With DFT-r2SCAN, we obtain for LaPd₂Si (space group Pnma) an EFG tensor eigenvalue Vzz for La of 9.37 ×10²¹ V/m², an electric field gradient asymmetry η at the lanthanum nucleus of 0.45, a magnitude of the La quadrupole coupling constant of 46.7 MHz, a La NQR frequency ν_NQR (highest line) of 9.79 MHz, an EFG tensor eigenvalue Vzz for Pd of 9.31 ×10²¹ V/m² and an electric field gradient asymmetry η at the palladium nucleus of 0.97.
Calculations on CdIn₂GeN₄ (space group I-42m) with DFT-r2SCAN yield an EFG tensor eigenvalue Vzz for Ge of -1.12 ×10²¹ V/m², an electric field gradient asymmetry η at the germanium nucleus of 0.00, a magnitude of the Ge quadrupole coupling constant of 5.32 MHz, a Ge NQR frequency ν_NQR (highest line) of 0.886 MHz, an EFG tensor eigenvalue Vzz for N of 2.36 ×10²¹ V/m² and an electric field gradient asymmetry η at the nitrogen nucleus of 0.85.
With DFT-r2SCAN, we obtain for Zr₅Al₃N (space group P6₃/mcm) an EFG tensor eigenvalue Vzz for Al of 1.49 ×10²¹ V/m², an electric field gradient asymmetry η at the aluminum nucleus of 0.11, a magnitude of the Al quadrupole coupling constant of 5.29 MHz, an Al NQR frequency ν_NQR (highest line) of 1.58 MHz, an EFG tensor eigenvalue Vzz for N of -1.45 ×10²¹ V/m² and an electric field gradient asymmetry η at the nitrogen nucleus of 0.00.
With DFT-r2SCAN, we obtain for Ag₂PSe₄ (space group Cmcm) an EFG tensor eigenvalue Vzz for Ag of -5.17 ×10²¹ V/m², an electric field gradient asymmetry η at the silver nucleus of 0.38, an EFG tensor eigenvalue Vzz for P of -2.22 ×10²¹ V/m² and an electric field gradient asymmetry η at the phosphorus nucleus of 0.56.
Calculations on YIn₂AlS₆ (space group C2/c) with r²SCAN+rVV10 yield an EFG tensor eigenvalue Vzz for Al of -2.01 ×10²¹ V/m², an electric field gradient asymmetry η at the aluminum nucleus of 0.55, a magnitude of the Al quadrupole coupling constant of 7.14 MHz and an Al NQR frequency ν_NQR (highest line) of 2.04 MHz.
With DFT-r2SCAN, we obtain for TiPd₄Al₅ (space group P4/mmm) an EFG tensor eigenvalue Vzz for Ti of 3.51 ×10²¹ V/m², an electric field gradient asymmetry η at the titanium nucleus of 0.00, a magnitude of the Ti quadrupole coupling constant of 21.0 MHz and a Ti NQR frequency ν_NQR (highest line) of 4.50 MHz.
With r²SCAN+rVV10, we obtain for C₆H₁₂N₂O₈S₃Zn (space group P2₁) an EFG tensor eigenvalue Vzz for Zn of 1.71 ×10²¹ V/m², an electric field gradient asymmetry η at the zinc nucleus of 0.82, a magnitude of the Zn quadrupole coupling constant of 5.06 MHz and a Zn NQR frequency ν_NQR (highest line) of 1.38 MHz.
Calculations on BaMg9Rh2 (space group I41/amd) with DFT-r2SCAN yield an EFG tensor eigenvalue Vzz for Ba of -1.57 ×10²¹ V/m², an electric field gradient asymmetry η at the barium nucleus of 0.00, a magnitude of the Ba quadrupole coupling constant of 8.94 MHz, a Ba NQR frequency ν_NQR (highest line) of 4.47 MHz, an EFG tensor eigenvalue Vzz for Rh of -3.52 ×10²¹ V/m² and an electric field gradient asymmetry η at the rhodium nucleus of 0.51.
Calculations on CePt₅Sb (space group P-1) with DFT-r2SCAN yield an EFG tensor eigenvalue Vzz for Sb of -25.9 ×10²¹ V/m², an electric field gradient asymmetry η at the antimony nucleus of 0.04, a magnitude of the Sb quadrupole coupling constant of 340 MHz and a Sb NQR frequency ν_NQR (highest line) of 102 MHz.
Calculations on La₂FeAgN (space group P4/mmm) with DFT-r2SCAN yield an EFG tensor eigenvalue Vzz for Ag of 0.43 ×10²¹ V/m², an electric field gradient asymmetry η at the silver nucleus of 0.00, an EFG tensor eigenvalue Vzz for N of -0.68 ×10²¹ V/m², an electric field gradient asymmetry η at the nitrogen nucleus of 0.00, a magnitude of the N quadrupole coupling constant of 0.338 MHz and a N NQR frequency ν_NQR (highest line) of 0.254 MHz.
With DFT-r2SCAN, we obtain for ZnZrTe₂ (space group Amm2) an EFG tensor eigenvalue Vzz for Zn of 1.85 ×10²¹ V/m², an electric field gradient asymmetry η at the zinc nucleus of 0.77, a magnitude of the Zn quadrupole coupling constant of 5.46 MHz, a Zn NQR frequency ν_NQR (highest line) of 1.50 MHz, an EFG tensor eigenvalue Vzz for Zr of 2.90 ×10²¹ V/m² and an electric field gradient asymmetry η at the zirconium nucleus of 0.74.
Calculations on Cs₃NaMnCl₆ (space group R-3c) with r²SCAN+U+rVV10 yield an EFG tensor eigenvalue Vzz for Cs of 5.08 ×10²¹ V/m², an electric field gradient asymmetry η at the cesium nucleus of 0.95, a magnitude of the Cs quadrupole coupling constant of 0.421 MHz, a Cs NQR frequency ν_NQR (highest line) of 0.082 MHz, an EFG tensor eigenvalue Vzz for Na of -0.59 ×10²¹ V/m² and an electric field gradient asymmetry η at the sodium nucleus of 0.00.
With r²SCAN+rVV10, we obtain for C₁₂H₁₄N₄S₂ (space group P-1) an EFG tensor eigenvalue Vzz for S of -21.0 ×10²¹ V/m², an electric field gradient asymmetry η at the sulfur nucleus of 0.87, a magnitude of the S quadrupole coupling constant of 35.2 MHz and a S NQR frequency ν_NQR (highest line) of 19.7 MHz.
With DFT-r2SCAN, we obtain for Zr6Rh7Ga16 (space group Fm-3m) an EFG tensor eigenvalue Vzz for Zr of 7.70 ×10²¹ V/m², an electric field gradient asymmetry η at the zirconium nucleus of 0.00, a magnitude of the Zr quadrupole coupling constant of 32.8 MHz and a Zr NQR frequency ν_NQR (highest line) of 9.83 MHz.
With DFT-r2SCAN, we obtain for Rb₄HgF₆ (space group R-3c) an EFG tensor eigenvalue Vzz for F of 6.46 ×10²¹ V/m² and an electric field gradient asymmetry η at the fluorine nucleus of 0.11.
Calculations on MnRh₄AuGa₂ (space group P4/mmm) with DFT-r2SCAN yield an EFG tensor eigenvalue Vzz for Mn of -0.32 ×10²¹ V/m², an electric field gradient asymmetry η at the manganese nucleus of 0.00, a magnitude of the Mn quadrupole coupling constant of 2.55 MHz, a Mn NQR frequency ν_NQR (highest line) of 0.766 MHz, an EFG tensor eigenvalue Vzz for Rh of -2.36 ×10²¹ V/m² and an electric field gradient asymmetry η at the rhodium nucleus of 0.49.
With DFT-r2SCAN, we obtain for ScNi₄Si₂ (space group P4₂/mnm) an EFG tensor eigenvalue Vzz for Sc of -1.20 ×10²¹ V/m², an electric field gradient asymmetry η at the scandium nucleus of 0.12, a magnitude of the Sc quadrupole coupling constant of 6.38 MHz, a Sc NQR frequency ν_NQR (highest line) of 1.37 MHz, an EFG tensor eigenvalue Vzz for Ni of -1.69 ×10²¹ V/m² and an electric field gradient asymmetry η at the nickel nucleus of 0.56.
Calculations on CaZn₂Ga₂ (space group I4/mmm) with DFT-r2SCAN yield an EFG tensor eigenvalue Vzz for Ca of 1.36 ×10²¹ V/m², an electric field gradient asymmetry η at the calcium nucleus of 0.00, a magnitude of the Ca quadrupole coupling constant of 1.34 MHz, a Ca NQR frequency ν_NQR (highest line) of 0.288 MHz, an EFG tensor eigenvalue Vzz for Zn of -2.53 ×10²¹ V/m² and an electric field gradient asymmetry η at the zinc nucleus of 0.00.
Calculations on SrCaGaGe (space group Amm2) with DFT-r2SCAN yield an EFG tensor eigenvalue Vzz for Sr of 0.65 ×10²¹ V/m², an electric field gradient asymmetry η at the strontium nucleus of 0.27, a magnitude of the Sr quadrupole coupling constant of 4.79 MHz, a Sr NQR frequency ν_NQR (highest line) of 0.793 MHz, an EFG tensor eigenvalue Vzz for Ca of -1.22 ×10²¹ V/m² and an electric field gradient asymmetry η at the calcium nucleus of 0.14.
Calculations on Sc6CuZn3 (space group P21/m) with DFT-r2SCAN yield an EFG tensor eigenvalue Vzz for Cu of 2.79 ×10²¹ V/m², an electric field gradient asymmetry η at the copper nucleus of 0.83, a magnitude of the Cu quadrupole coupling constant of 14.8 MHz and a Cu NQR frequency ν_NQR (highest line) of 8.22 MHz.
With DFT-r2SCAN, we obtain for Nb₆WFe (space group I4/mmm) an EFG tensor eigenvalue Vzz for W of -19.4 ×10²¹ V/m², an electric field gradient asymmetry η at the tungsten nucleus of 0.00, an EFG tensor eigenvalue Vzz for Fe of -1.50 ×10²¹ V/m² and an electric field gradient asymmetry η at the iron nucleus of 0.00.
With r²SCAN+U, we obtain for Ce(HCO₂)₃ (space group R3m) an EFG tensor eigenvalue Vzz for H of 2.40 ×10²¹ V/m², an electric field gradient asymmetry η at the hydrogen nucleus of 0.06, a magnitude of the H quadrupole coupling constant of 0.166 MHz, a H NQR frequency ν_NQR (highest line) of 0.127 MHz, an EFG tensor eigenvalue Vzz for C of 4.44 ×10²¹ V/m² and an electric field gradient asymmetry η at the carbon nucleus of 0.60.
With DFT-r2SCAN, we obtain for NiGeTe (space group P2₁/c) an EFG tensor eigenvalue Vzz for Ni of -0.75 ×10²¹ V/m², an electric field gradient asymmetry η at the nickel nucleus of 0.92, a magnitude of the Ni quadrupole coupling constant of 2.94 MHz, a Ni NQR frequency ν_NQR (highest line) of 1.67 MHz, an EFG tensor eigenvalue Vzz for Ge of 11.1 ×10²¹ V/m² and an electric field gradient asymmetry η at the germanium nucleus of 0.51.
With DFT-r2SCAN, we obtain for ZrAgSi (space group P-6m2) an EFG tensor eigenvalue Vzz for Zr of -7.05 ×10²¹ V/m², an electric field gradient asymmetry η at the zirconium nucleus of 0.00, a magnitude of the Zr quadrupole coupling constant of 30.0 MHz, a Zr NQR frequency ν_NQR (highest line) of 9.00 MHz, an EFG tensor eigenvalue Vzz for Ag of 0.76 ×10²¹ V/m² and an electric field gradient asymmetry η at the silver nucleus of 0.00.